Calculated properties

formula; space group; case; functional; remark; result
B20 CoSi; P2₁3; -; r2SCAN-L; -; magnetic moment per atom 0.00 μB per atom
BaZn(SeO₄)₂; R-3; -; HSE06; -; "high-frequency dielectric constant ε∞ 3.02; optical refractive index 1.74; optical birefringence 0.046; electronic zero-frequency reflectivity R(0) 0.073; electronic polarisability 15.9 Å³ per formula unit"
Fr₂KYbF₆; Fm-3m; -; r²SCAN; -; "ΔE_hull 0.0 meV/atom; density 6.07 g/cm³; heat of formation with spin-orbit effects included -3.464 eV/atom"
Pd₂As; Cmc2₁; -3.6% biaxial strain in the (001) plane; r²SCAN; -; "maximum first-shell bond length around arsenic 2.723 angstrom; out-of-plane strain ε⊥ for the (001) orientation 4.591 %"
Sr₇Ir₄O₁₉; P-1; -; r²SCAN; -; "B/G ratio 1.91; speed of sound (longitudinal) 5.08 km/s; transverse sound velocity 2.82 km/s; average sound velocity 3.14 km/s; T_Debye 397 K; minimum phonon thermal conductivity 1.1 W/m-K"
NiInZrSe3; Cmcm; -; HSE06; -; largest sphere-integrated Ni moment magnitude 0.91 μ_B
AgGaAl₆; P4/mmm; -; r²SCAN; -; ρλ along the worst axis 7.48 ×10⁻¹⁶ Ω m²
ordered CdTe₀.₅S₀.₅; I-42d; -; HSE06+SOC; -; intrinsic conductivity normalised by the relaxation time τ at 900 K 0.00036 ×10¹⁸ per Ω m s
CoRhPt₂; Cmmm; -; r²SCAN; -; "average volume of cobalt atoms by Bader partitioning 10.2 Å³; average volume of rhodium atoms by Bader partitioning 13.5 Å³; average volume of platinum atoms by Bader partitioning 16.2 Å³"
SrIr₂In₂; P2₁/m; -; r²SCAN; -; density of states at the Fermi energy including spin-orbit interaction 0.52 per eV per atom
Ba8Pt4Ag; Cm; -; r²SCAN; -; N(EF) 0.42 per eV per atom
Ca₆Y₂O; Fm-3m; -; r²SCAN; -; "density 2.383 g/cm³; average nearest-neighbor distance 2.774 angstrom; length of lattice vector a 10.66 angstrom; average Y-site bond length (12 nearest neighbors) 3.772 angstrom"
Mo₀.₂₅W₀.₇₅Se₂/WTeSe vdW heterojunction; -; -; HSE06 with r2SCAN's spin-orbit shift; -; "calculated energy gap of WTeSe 1.49 eV; calculated energy gap of Mo₀.₂₅W₀.₇₅Se₂ 1.74 eV"
CaTeO₃; P2₁; -; G0W0 from r2SCAN; -; calculated Eg,dir − Eg (G0W0, no excitonic effects) 0.00 eV
SrNiIn; Pnma; -; r²SCAN; -; "spectral width of the hyperbolic regime 0.00 eV; average interband ε₂ between 800 and 2500 nm 33"
hexagonal BN; -; migration of the O_N–V_N pair, q = +2; RPA+ on r2SCAN's orbitals; "The guest and the vacancy have formal charges of one sign, so they may repel, and be kept together only by the definition; At the highest saddle the closed shell isn't the lowest electronic state; this method missed its lab check"; migration barrier in the (0 0 1) plane 6.04 eV